DFT results

Within SevenNet-l3i5 (machine-learned potential), In₄AsBi₃ [#160] (on the lattice of Ga4AsBi3) is found to have a lowest optical-branch frequency at the BZ center (negative for an imaginary mode) of -30.71 cm⁻¹. Pt₂Au₃ [#166] (-1% biaxial strain in the (0001) plane) was studied in MACE-MPA-0 (machine-learned potential), where its lowest optical-branch frequency at the BZ center (negative for an imaginary mode) equals 26.71 cm⁻¹. Within PBEsol, TiPH [#216] is found to have a lowest optical-branch frequency at the BZ center (negative for an imaginary mode) of -446.2 cm⁻¹. Sr₃Sc₂O₅Te [#123] was studied in PBEsol, where its lowest optical-branch frequency at the BZ center (negative for an imaginary mode) equals -37.28 cm⁻¹, its absorption edge at α = 10 μm⁻¹ equals 3.523 eV, its reflectivity at 589 nm equals 18.73 %, its index of refraction n for 589 nm light equals 2.526, its extinction coefficient κ (λ = 589 nm) equals 0.000 and its index of refraction n for 193 nm light equals 2.079. In2Al2NP3 [Amm2] was studied in r2SCAN, where its lowest optical-branch frequency at the BZ center (negative for an imaginary mode) equals 56.06 cm⁻¹. Sc2CS [R3m] (+1% biaxial strain in the (0001) plane) was studied in r2SCAN, where its lowest optical-branch frequency at the BZ center (negative for an imaginary mode) equals 202.3 cm⁻¹. Within r2SCAN, KB₃S₅ [#1] is found to have a lowest optical-branch frequency at the BZ center (negative for an imaginary mode) of 71.33 cm⁻¹. Within MACE-MPA-0 (machine-learned potential), Zr₂CSb [#194] is found to have a lowest optical-branch frequency at the BZ center (negative for an imaginary mode) of 73.58 cm⁻¹.